DFT results

monoclinic KNa2InCl4 in P2/m by r2SCAN+rVV10 -> formation energy relative to the convex hull 57 meV atom⁻¹, cohesive energy (E_coh) 3.24 eV per atom, density 2.73 g/cc
RaCuSi2O6 in I4/mmm by r2SCAN -> formation energy relative to the convex hull 0.0 meV atom⁻¹, cohesive energy (E_coh) 5.85 eV per atom, density 5.11 g/cc, ΔHf (incl. SOC) -2.671 eV per atom
rhombohedral GdBe3As3 in R-3 by r2SCAN -> formation energy relative to the convex hull 0.0 meV atom⁻¹, cohesive energy (E_coh) 4.07 eV per atom, density 5.35 g/cc
orthorhombic MgCoCrS4 in Imma by r2SCAN -> formation energy relative to the convex hull 62 meV atom⁻¹, cohesive energy (E_coh) 4.09 eV per atom, density 3.53 g/cc
tetragonal YVO4 in I41/amd by r2SCAN -> formation energy relative to the convex hull 0.0 meV atom⁻¹, cohesive energy (E_coh) 6.65 eV per atom, density 4.24 g/cc [measured: density = 4.22 g/cm³ (298 K)]
monoclinic K2NpSnCl8 in P2/m by r2SCAN+U -> formation energy relative to the convex hull 105 meV atom⁻¹, density 2.94 g/cc
orthorhombic Y2WO6 in P212121 by r2SCAN -> formation energy relative to the convex hull 25 meV atom⁻¹, cohesive energy (E_coh) 6.99 eV per atom, density 6.51 g/cc, ΔHf (incl. SOC) -3.290 eV per atom [measured: Y2WO6 (P2/c): formation enthalpy = -2929 kJ/mol, or -3.373 eV/atom; Y2WO6 (P21/m): density = 6630 kg/m³]
Rb3K4AgF8 in C2/m by r2SCAN -> formation energy relative to the convex hull 32 meV atom⁻¹, cohesive energy (E_coh) 3.63 eV per atom, density 3.58 g/cc
BaSrCoO4 in P21/m by r2SCAN+U -> formation energy relative to the convex hull 50 meV atom⁻¹, density 4.93 g/cc
orthorhombic La(TeO3)Cl in Pnma by r2SCAN -> formation energy relative to the convex hull 0.0 meV atom⁻¹, cohesive energy (E_coh) 4.99 eV per atom, density 4.38 g/cc, ΔHf (incl. SOC) -2.316 eV per atom
triclinic AgBi6O4(PO4)4 in P-1 by r2SCAN -> formation energy relative to the convex hull 0.0 meV atom⁻¹, cohesive energy (E_coh) 4.65 eV per atom, density 7.13 g/cc, ΔHf (incl. SOC) -1.750 eV per atom
rhombohedral Rb4Y3UTe8 in R-3m by r2SCAN+rVV10 -> formation energy relative to the convex hull 2 meV atom⁻¹, cohesive energy (E_coh) 4.20 eV per atom, density 5.18 g/cc, ΔHf (incl. SOC) -1.539 eV per atom
Fe2Mo3O8 in Cmc21 by r2SCAN+U -> formation energy relative to the convex hull 94 meV atom⁻¹, density 5.98 g/cc [measured: Fe2Mo3O8 (kamiokite, P63mc): density = 6.02 g/cm³ (X-ray density from cell)]
γ-UO3 in I41/amd by r2SCAN -> formation energy relative to the convex hull 34 meV atom⁻¹, cohesive energy (E_coh) 6.70 eV per atom, density 7.90 g/cc, ΔHf (incl. SOC) -3.242 eV per atom [measured: UO3 (γ): density = 8.02 g/cm³, formation enthalpy = -1223.8 kJ/mol (298.15 K)]
Ba4PtN in C2/m by r2SCAN+rVV10 -> formation energy relative to the convex hull 57 meV atom⁻¹, cohesive energy (E_coh) 3.90 eV per atom, density 5.28 g/cc, ΔHf (incl. SOC) -0.574 eV per atom
triclinic C11H15N3O5 in P-1 by r2SCAN+rVV10 -> formation energy relative to the convex hull 186 meV atom⁻¹, cohesive energy (E_coh) 4.75 eV per atom, density 1.52 g/cc
monoclinic Cs2CaAg2(SCN)6·2H2O in P21/c by r2SCAN+rVV10 -> formation energy relative to the convex hull 158 meV atom⁻¹, cohesive energy (E_coh) 4.56 eV per atom, density 2.71 g/cc
triclinic C40H24CuN6O6 in P-1 by r2SCAN+rVV10 -> formation energy relative to the convex hull 427 meV atom⁻¹, cohesive energy (E_coh) 5.30 eV per atom, density 1.53 g/cc
PbNiCr2O8 in P-3m1 by r2SCAN+U -> formation energy relative to the convex hull 35 meV atom⁻¹, density 4.81 g/cc, ΔHf (incl. SOC) -1.562 eV per atom
LiUI6 in P-31m by r2SCAN+rVV10 -> formation energy relative to the convex hull 0.0 meV atom⁻¹, cohesive energy (E_coh) 3.07 eV per atom, density 5.23 g/cc, ΔHf (incl. SOC) -1.044 eV per atom
orthorhombic KCu(CO3)F in Pmc21 by r2SCAN -> formation energy relative to the convex hull 0.0 meV atom⁻¹, cohesive energy (E_coh) 4.82 eV per atom, density 3.35 g/cc
Sr4Ni3O9 in P321 by r2SCAN+U -> formation energy relative to the convex hull 0.0 meV atom⁻¹, density 5.55 g/cc
monoclinic GdCuTeS in P21/c by r2SCAN -> formation energy relative to the convex hull 8 meV atom⁻¹, cohesive energy (E_coh) 4.64 eV per atom, density 7.17 g/cc, ΔHf (incl. SOC) -1.346 eV per atom
orthorhombic BaB4S7 in Pmn21 by r2SCAN -> formation energy relative to the convex hull 15 meV atom⁻¹, cohesive energy (E_coh) 4.82 eV per atom, density 3.35 g/cc